Calculated properties

monoclinic LuTaO<sub>4</sub> (P2<sub>1</sub>); HSE06 hybrid DFT; cell volume V (12 atoms) 139.2 Å³